Simulation summary

At the HSE06 level, RaLaEuZnO5 (space group Fmmm, No. 69) shows a calculated band gap of 2.31 eV.

At the r²SCAN+rVV10 level, LiNp2I8 (space group P-1, No. 2) shows a site moments (Np) of 3.48 μB.

At the r2SCAN level, TiIr4Zn2Ge (space group P4/mmm, No. 123) shows a mean Bader charge (Ti) of 1.62 e, a mean Bader charge (Ir) of -0.88 e, a mean Bader charge (Zn) of 0.59 e and a mean Bader charge (Ge) of 0.71 e.

At the r2SCAN level, Rh3CuGa4 (space group I4/mmm, No. 139) shows a resistivity times mean free path along worst axis of 25.5 ×10⁻¹⁶ Ω m².

According to r2SCAN, Ba2P2S6 (space group P21/c) has a shear modulus of 13 GPa and a Young's modulus of 34 GPa.

According to revTPSS, In2BNP2 (space group Cm) (-1.5% uniaxial strain along [001]) has a density of states within about 0.2 eV of the Fermi level of 0.042 states/eV per atom.

According to EAM (force field), Ti2Al3Pt3 (space group R-3m) has a volume of 16.0 Å³ per atom.

At the r2SCAN level, LaBS3 (space group C2/m) shows an electron mass (at 4° from a) of 0.61 m_e, an electron mass (along b) of 1.2 m_e and an electron mass (at 4° from the normal to the ab plane) of 1.7 m_e.

At the r2SCAN level, 33R-SiC (+1% (11-20) biaxial strain) shows an energy relative to the unstrained cell of 3.663 meV/atom and a mean in-plane stress, positive in tension of 5.604 GPa.

According to r2SCAN, Mg5Ag4Bi (space group P4/mmm, No. 123) has an absorption of a small sphere in water (400 to 700 nm) of 11 μm²/μm³ and an absorption of a small sphere in water (700 to 1350 nm) of 2.2 μm²/μm³.

At the r²SCAN+rVV10 with HSE06 band edges level, P3121 Se(10-10) on P63/mmc WS2(0001) shows a valence offset (film less substrate) of 0.14 eV and a conduction offset (film less substrate) of 0.21 eV.

At the r2SCAN level, FeRuSb4 (space group P2/m, No. 10) shows an elastic constant (C44) of 48.4 GPa, an elastic constant (C55) of 110 GPa, an elastic constant (C66) of 87.3 GPa, an elastic constant (C15) of -4.6 GPa, an elastic constant (C25) of -1.5 GPa and an elastic constant (C35) of 3.1 GPa.